crystal; space group; system; method; coefficient of the T-linear term in the electronic heat capacity [mJ/(mol K²)]
Cu4SO3; No. 121; -; PBEsol+DMFT; 9.048
Ta5TiCN5; No. 156; -; PBEsol+DMFT; 13.98
RuIr3Co; No. 12; (001) surface, 10.1-Å-thick slab; PBEsol+DMFT; 23.555
TiV2TaC4; No. 160; -; PBEsol+DMFT; 9.648
Ni2BiSbAsP; No. 4; -; PBEsol+DMFT; 5.442
Ti3Ir2Ga3; No. 189; -; PBEsol+DMFT; 6.480
spinel MgTi2O4; -; -1% axial strain in the [001] direction; PBEsol+DMFT; 20.153
Ta5Mn4Fe; No. 123; (110) surface, 4.3-Å-thick slab; PBEsol+DMFT; 44.06